Simulation summary

DFT (PBEsol) predicts that monoclinic ordered SnS0.5Se1.5 in C2, no. 5 has a unit cell volume (24 atoms) of 709.4 Å³ and a volume per atom of 29.56 Å³. r2SCAN+U predicts that CsVF3 in P63/mmc has a unit cell volume of 335.4 Å³ and a number of atoms in the cell of 20.